Calculated properties

| Formula | Space group | Case | Method | Remark | Result |
|---|---|---|---|---|---|
| ordered Cd<sub>0.25</sub>Zn<sub>0.75</sub>S | P-43m, #215 | cadmium vacancy | r2SCAN with HSE06 band edges | further charges may be stable | unpaired-electron count n<sub>unp</sub> at a net charge of +3 1; unpaired-electron count n<sub>unp</sub> at a net charge of +2 0.00; unpaired-electron count n<sub>unp</sub> at a net charge of 0 0.00; unpaired-electron count n<sub>unp</sub> at a net charge of -1 1; unpaired-electron count n<sub>unp</sub> at a net charge of -2 0.00 |
| antifluorite Na<sub>2</sub>Se | - | interstitial copper atom | r2SCAN+rVV10 with HSE06 band edges | further charges may be stable | unpaired-electron count n<sub>unp</sub> at a net charge of +2 1; unpaired-electron count n<sub>unp</sub> at a net charge of +1 0.00; unpaired-electron count n<sub>unp</sub> at a net charge of 0 1 |
| Bi<sub>2</sub>O<sub>2</sub>(SO<sub>4</sub>) | C2/c, #15 | interstitial oxygen | r2SCAN with HSE06 band edges | - | unpaired-electron count n<sub>unp</sub> at a net charge of +2 2; unpaired-electron count n<sub>unp</sub> at a net charge of +1 1; unpaired-electron count n<sub>unp</sub> at a net charge of 0 0.00; unpaired-electron count n<sub>unp</sub> at a net charge of -2 0.00 |
| scheelite-type CaMoO<sub>4</sub> | - | manganese incorporated on the molybdenum sublattice | r2SCAN with HSE06 band edges | further charges may be stable | unpaired-electron count n<sub>unp</sub> at a net charge of +1 0.00; unpaired-electron count n<sub>unp</sub> at a net charge of 0 1; unpaired-electron count n<sub>unp</sub> at a net charge of -1 2 |
| Sr<sub>3</sub>WN<sub>4</sub> | Pmn2<sub>1</sub>, #31 | nitrogen-on-tungsten antisite | r2SCAN with HSE06 band edges | - | unpaired-electron count n<sub>unp</sub> at a net charge of +2 1; unpaired-electron count n<sub>unp</sub> at a net charge of -1 0.00 |
| SrTaF<sub>7</sub> | P2<sub>1</sub>/m, #11 | interstitial fluorine | r2SCAN with HSE06 band edges | - | unpaired-electron count n<sub>unp</sub> at a net charge of 0 1; unpaired-electron count n<sub>unp</sub> at a net charge of -1 0.00 |
| rock-salt PbTe | Fm-3m | Pb on Te's site | r2SCAN+rVV10 with HSE06 band edges | - | unpaired-electron count n<sub>unp</sub> at a net charge of +4 0.00; unpaired-electron count n<sub>unp</sub> at a net charge of +2 0.00; unpaired-electron count n<sub>unp</sub> at a net charge of +1 3; unpaired-electron count n<sub>unp</sub> at a net charge of 0 2; unpaired-electron count n<sub>unp</sub> at a net charge of -1 1; unpaired-electron count n<sub>unp</sub> at a net charge of -2 0.00 |
| ilmenite-type ZnTiO<sub>3</sub> | - | interstitial zinc | r2SCAN with HSE06 band edges | further charges may be stable | unpaired-electron count n<sub>unp</sub> at a net charge of +2 0.00; unpaired-electron count n<sub>unp</sub> at a net charge of 0 2 |
| ilmenite-type LiNbO3 | R-3 | Cl on O's site | r2SCAN with HSE06 band edges | - | unpaired-electron count n<sub>unp</sub> at a net charge of +1 0.00; unpaired-electron count n<sub>unp</sub> at a net charge of 0 1; unpaired-electron count n<sub>unp</sub> at a net charge of -1 0.00 |
| double perovskite Sr<sub>2</sub>SmSbO<sub>6</sub> | - | lithium incorporated on the strontium sublattice | r2SCAN with HSE06 band edges | - | unpaired-electron count n<sub>unp</sub> at a net charge of +1 0.00; unpaired-electron count n<sub>unp</sub> at a net charge of 0 1; unpaired-electron count n<sub>unp</sub> at a net charge of -1 0.00 |
| Rb2Mg5As4 | Cmcm | Cu on Mg's site, site 8g at 0.14 0.37 0.25 | r2SCAN+rVV10 with HSE06 band edges | further charges may be stable | unpaired-electron count n<sub>unp</sub> at a net charge of 0 1; unpaired-electron count n<sub>unp</sub> at a net charge of -1 0.00 |
| andalusite (Al<sub>2</sub>SiO<sub>5</sub>) | - | interstitial silicon | r2SCAN with HSE06 band edges | - | unpaired-electron count n<sub>unp</sub> at a net charge of +4 0.00; unpaired-electron count n<sub>unp</sub> at a net charge of +2 0.00; unpaired-electron count n<sub>unp</sub> at a net charge of +1 1; unpaired-electron count n<sub>unp</sub> at a net charge of 0 0.00; unpaired-electron count n<sub>unp</sub> at a net charge of -1 1; unpaired-electron count n<sub>unp</sub> at a net charge of -2 2 |